{"compound": "Cd2Li4P2Se", "space_group": "P-3m1", "method": "r2SCAN+D4", "net magnetic moment [μB/formula unit]": 0.00}